{"compound": "V5Ru4Co", "space_group": "P4/mmm", "method": "LAK", "density of states within about 0.2 eV of the Fermi level [states/eV per atom]": 0.706, "spin polarisation near the Fermi level [%]": 69.69, "largest spin moment on one atom [μB]": 1.677}
{"compound": "Zr5CN4", "space_group": "P-6m2", "method": "TM", "density of states within about 0.2 eV of the Fermi level [states/eV per atom]": 0.647}